Simulation summary

DFT-r2SCAN gives a random alloy of ZnxSn1−xO (x = 0.75) (space group No. 186) (remark: The cell didn't keep the structure that is given, since its atoms moved up to 1.8 Å from their sites, so its values are those of a distorted form) a formation energy of -1.4 eV atom⁻¹. DFT-r2SCAN predicts that ZnZr6Cl12 (space group No. 148) has a formation energy of -1.8 eV atom⁻¹. DFT-HSE06 gives Rb2CuAuCl2Br4 (space group No. 139) a formation energy of -1.1 eV atom⁻¹. DFT-r2SCAN gives SmVO4 (samarium vanadate) (space group No. 141) a formation energy of -3.3 eV atom⁻¹.